Calculated properties

| compound | symmetry | case | method | maximum phase-matched effective nonlinear coefficient at 1064 nm [pm/V] | squared phase-matched non-linear coefficient over refractive index cubed at 1064 nm [pm²/V²] | powder SHG coefficient at 1064 nm [pm/V] | maximum second-order NLO coefficient d with the second harmonic co-polarized with the 1064 nm pump [pm/V] |
|---|---|---|---|---|---|---|---|
| Si₂B₃O₄N₃ | #8 | wavelength: 1064 | at 1064 nm, r2SCAN carried to HSE06's gap by Miller's rule | 3.08 | 2.07 | 2.33 | 4.25 |